DFT-HSE06 run on strontium bismuth oxide (SrBi2O6) (P-31m) finished: theoretical band gap = 2.9 eV; vs expt.: band gap 1.93 eV (PbSb2O6 type)
DFT-r2SCAN run on Tm-Ni-In compound TmNi4In (F-43m), (110) slab, TmNi2In-terminated, with 2 Ni beneath and, on the other side, terminated by 2 Ni, with TmNi2In beneath finished: mean surface energy = 1.86 J/m², mean tensile surface stress averaged over directions = 1.5 N/m
DFT-r2SCAN run on Ni2RhIr2 (P-3m1) finished: states at the Fermi level = 1.09 per eV per atom
DFT-r2SCAN run on palladium aluminum silicide (Pd4AlSi) (Pnma) finished: reflectance (450 nm) = 49 %, reflectance (550 nm) = 54 %, reflectance (633 nm) = 53 %, reflectance (650 nm) = 53 %
DFT-r2SCAN run on permingeatite (Cu3SbSe4) finished: highest phonon energy = 26 meV
DFT-r2SCAN run on lanthanum zirconium nickel phosphide (LaZrNi2P2) (P-3m1) finished: elastic constant (C11) = 269 GPa, elastic constant (C12) = 115 GPa, elastic constant (C13) = 86.6 GPa, elastic constant (C33) = 204 GPa, elastic constant (C44) = 71.8 GPa, elastic constant (C14) = 5.7 GPa
HSE06 with spin-orbit coupling where it matters, at 300 K run on hafnium disulfate (P-3m1) finished: density-of-states mass of the holes in HSE06 = 16.14 mₑ
r²SCAN+rVV10 run on amorphous Se0.6Si0.25Sb0.15 (remark: a learned potential made the glass) finished: mean Born charge (Sb) = 1.48 e, mean Born charge (Se) = -1.31 e, mean Born charge (Si) = 2.30 e
DFT-r2SCAN run on Y-Ni-Pt compound YNi4Pt (Cmmm) finished: field gradient Vzz (Y) = 5.98 ×10²¹ V/m², field gradient's asymmetry (Y) = 0.18
DFT-r2SCAN run on YPS4 (I41/acd), at 600 K finished: lattice thermal conductivity (a) = 0.93 W/(m K), lattice thermal conductivity (b) = 0.93 W/(m K), lattice thermal conductivity (c) = 1.0 W/(m K)
r²SCAN+rVV10 run on copper gold telluride (CuAuTe) (C2/m) finished: electrons per atom (filled shells, Cu 3d) = 9.7, band centre from the Fermi level (filled shells, Cu 3d) = -2.96 eV, electrons per atom (filled shells, Au 5d) = 9.7, band centre from the Fermi level (filled shells, Au 5d) = -4.90 eV, electrons per atom (filled shells, Te 5s) = 1.9, band centre from the Fermi level (filled shells, Te 5s) = -11.73 eV
DFT-r2SCAN run on lanthanum tungsten nitride (La3W2N6) (I4/mmm) finished: electrons per atom (filled shells, La 5d) = 1.4, band centre from the Fermi level (filled shells, La 5d) = -3.99 eV, electrons per atom (filled shells, La 4f) = 0.2, band centre from the Fermi level (filled shells, La 4f) = -2.89 eV, electrons per atom (filled shells, W 5d) = 3.7, band centre from the Fermi level (filled shells, W 5d) = -4.92 eV
r²SCAN + SOC run on Cu2GeO3 (Cc) (remark: The undoped crystal's own electrons and holes change the coefficient by 10 μV/K or more up to 10¹⁸ per cm³ at 300 K, up to 10²⁰ at 600 K and up to 10²¹ at 900 K, and the second set's often at heavier doping and lower temperature too. Those values, of which some even have their sign reversed, hang on the gap, and on giving electrons and holes the same relaxation time. r2SCAN usually makes a gap too narrow. HSE06 gives these bands a gap of 1.53 eV) finished: undoped conductivity over relaxation time (300 K) = 0.0087 ×10¹⁸ per Ω m s, undoped conductivity over relaxation time (600 K) = 0.48 ×10¹⁸ per Ω m s, undoped conductivity over relaxation time (900 K) = 2.3 ×10¹⁸ per Ω m s
r²SCAN+U run on nickel aluminum tungsten oxide (NiAlW2O8) (P1) finished: mean Bader charge (Ni) = 1.39 e, mean Bader charge (Al) = 2.60 e, mean Bader charge (W) = 3.05 e, mean Bader charge (O) = -1.26 e
r²SCAN+U run on rubidium cerium bromide (RbCeBr3) (Pnma) finished: net magnetic moment = 0.4 μB/atom
r²SCAN+rVV10 shifted to the HSE06 gap run on TlInP2Se6 (P-1) finished: refractive index at long wavelengths = 2.79, electronic permittivity = 7.77, refractive index at 589 nm = 3.13, birefringence at long wavelengths = 0.366, birefringence at 589 nm = 0.499, onset of direct absorption at 1 per μm = 2.45 eV
BEEF-vdW run on Rh-Co compound Rh3Co2 (Cmmm) finished: volume = 13 Å³/atom
DFT-r2SCAN run on orthorhombic-I zirconium(IV) oxide (Pbca), evaluated at temperature T = 600 K finished: lattice thermal conductivity (a) = 5.2 W/(m K), lattice thermal conductivity (b) = 4.7 W/(m K), lattice thermal conductivity (c) = 4.0 W/(m K)
r²SCAN + SOC run on lanthanum phosphide (LaP7) (P2_1/c) (remark: The undoped crystal's own electrons and holes change the coefficient by 10 μV/K or more up to 10¹⁹ per cm³ at 900 K, and the second set's often at heavier doping and lower temperature too. Those values hang on the gap, and on giving electrons and holes the same relaxation time. r2SCAN usually makes a gap too narrow. HSE06 gives these bands a gap of 1.43 eV) finished: undoped Seebeck coefficient (600 K) = -360 μV/K, undoped Seebeck coefficient (900 K) = -302 μV/K
DFT-r2SCAN run on Sr3Th3UN8 (R-3m) finished: energy above hull = 34 meV/atom, cohesive energy = 6.00 eV/atom, density = 7.75 g/cm³, formation energy with spin-orbit coupling = -1.549 eV/atom
HSE06 + SOC run on diyttrium tricarbide (I-43d) finished: undoped Seebeck coefficient (300 K) = -11 μV/K, undoped Seebeck coefficient (600 K) = -7 μV/K, undoped Seebeck coefficient (900 K) = -11 μV/K
DFT-PBEsol run on In3AsS3 (Cm), (010) plane strained biaxially by -2.25% finished: energy relative to the unstrained cell = 6.150 meV/atom, mean in-plane stress, positive in tension = -1.394 GPa
r²SCAN with HSE06 band edges run on Sr7Hf(BO3)6 (R-3), B monovacancy (V_B) (remark: further charges may be stable) finished: emission width at 300 K (hole capture at charge -3) = 0.63 eV
DFT-r2SCAN run on YSi8O (R-3m), temperature: 300 finished: lattice thermal conductivity along c at 300 K by the Boltzmann equation in r2SCAN = 14.33 W/(m K)